Computed values

r2SCAN+U predicts that the Sc 2p3/2 core level of orthorhombic perovskite scandium chromite has a binding energy relative to the valence band maximum of 401.88 eV.
r2SCAN meta-GGA predicts that the Te 3d core level of chalcopyrite silver indium telluride (reference: NiTe2, in space group 164) has a binding energy relative to the valence band maximum of 572.53 eV, a binding energy shift ΔE$_B$ of -0.09 eV, a core-level shift excluding final-state screening of -0.88 eV and a final-state relaxation component of ΔBE of 0.79 eV.
HSE06 hybrid DFT predicts that the S 2p3/2 core level of La$_3$AlS$_6$ (No. 36) has a binding energy relative to the valence band maximum of 159.64 eV.
HSE06 hybrid DFT predicts that the Sr 3d5/2 core level of ordered Ba$_{0.5}$Sr$_{0.5}$TiO$_3$ (No. 107) has a binding energy relative to the valence band maximum of 129.99 eV.